r2SCAN predicts that a self-trapped hole (STH) in hexagonal La$_2$O$_3$ (P-3m1) has a trapping energy E$_{trap}$ of 0.50 eV, a height of the level above the top of the valence band of 1.39 eV, a lattice distortion energy of 0.89 eV and a barrier height for site-to-site hopping of 0.22 eV.